First-principles data

Q: What does HSE06 hybrid DFT give for Ag2GaBSeS3 (P1)?
A: The unit cell volume is 157.0 Å³ and the number of formula units Z is 1.